Ta2 Ti1 W1 in C2 by SevenNet-l3i5 (machine-learned potential) => mean atomic volume 17 Å³/atom